When Ca₂GaF₇ [#62] is calculated with r2SCAN, the formation energy per atom is -3.71 eV/atom.

When Sr₂PdAu₃Sn₄ [#115] is calculated with r2SCAN, the ħω_p is 5.03 eV, the Fermi velocity v_F (rms) is 7.42 ×10⁵ m/s, the ρ·λ is 15.1 ×10⁻¹⁶ Ω m², the minimum plasma energy ħω_p is 3.89 eV, the max. plasma freq. is 5.52 eV and the ρλ product along the best axis is 12.5 ×10⁻¹⁶ Ω m².

We ran MACE-MPA-0 (machine-learned potential) on Ta2Ti2GeSi [P4mm] and found that its lowest zone-center optical phonon frequency (negative if imaginary) is 78.70 cm-1.

When Nb₃B₂ [#127] is calculated with PBEsol, the bulk modulus is 253 GPa.

We ran r2SCAN on In₂Al₄P₃As₃ [#156] and found that its conduction-band effective mass is 0.36 mₑ.

When chalcopyrite-type ZnSiP₂ is calculated with r2SCANh, the mean atomic volume is 18.9 Å3/atom.

We ran r2SCAN on Mo₂RhB₂ [#71] and found that its C11 is 519 GPa, its C12 is 217 GPa, its C13 is 238 GPa, its C22 is 581 GPa, its C23 is 130 GPa and its C33 is 526 GPa.

When GeAsTe [#52] is calculated with r2SCAN+rVV10 shifted to the HSE06 gap, the computed optical absorption onset relative to E_g is 0.18 eV, the direct optical absorption onset E_onset at 10 μm⁻¹ is 2.33 eV, the absorption coefficient at 589 nm from direct transitions is 7.7 per μm and the theoretical maximum power conversion efficiency of a 0.5 μm thick solar cell from direct absorption is 25.1 %.

When ordered Ba₀.₅Sr₀.₅HfO₃ [#121] is calculated with r2SCAN, the Ba 5p orbital occupancy per atom is 5.9, the centroid of the occupied Ba 5p PDOS (E_VBM = 0) is -10.24 eV, the Hf 5d orbital occupancy per atom is 1.8, the centroid of the occupied Hf 5d PDOS (E_VBM = 0) is -2.72 eV, the O 2p orbital occupancy per atom is 5.1 and the centroid of the occupied O 2p PDOS (E_VBM = 0) is -1.68 eV.

We ran r2SCAN on Ba₃CrN₄ [#61] and found that its shortest Cr–N distance is 1.72 Å and its shortest Ba–N distance is 2.63 Å.

When MgBeSn₂P₄ [#82] is calculated with r2SCAN's bands fitted to HSE06's (with spin-orbit coupling), the E_g used (HSE06+SOC) is 1.85 eV.

We ran r2SCAN+rVV10 on Rb₂PtS₂ [#71] (at 600 K) and found that its median v_g (heat carriers, lowest-κ direction) is 1.4 km/s and its κ-weighted median phonon lifetime for transport along the least conductive direction is 7.0 ps.